Simulation summary

* Ag2CdGeTe2Se2 [C2], (100) surface: r2SCAN+rVV10 surface ionisation potential from a semi-local functional 4.93 eV, surface electron affinity at the semilocal level 4.55 eV
* (010)-oriented Li2 S4 Si1 Zn1 surface [Pmn2$_{1}$, #31]: r2SCAN+rVV10 surface ionisation potential from a semi-local functional 5.83 eV, surface electron affinity at the semilocal level 2.42 eV
* K4Na4Tl3InAl4F24 [P-43m], (110) surface: r2SCAN+rVV10 (remark: about 1.4 eV less on a face of like energy) surface ionisation potential from a semi-local functional 5.63 eV, surface electron affinity at the semilocal level 0.88 eV
* (100)-oriented Ge1 Pt1 S1 surface [Pca2$_{1}$, #29]: r2SCAN+rVV10 surface ionisation potential from a semi-local functional 5.83 eV, surface electron affinity at the semilocal level 4.75 eV
* (111)-oriented Hg1 Mo1 O4 surface [C2/c, #15]: r2SCAN+rVV10 surface ionisation potential from a semi-local functional 7.57 eV, surface electron affinity at the semilocal level 5.06 eV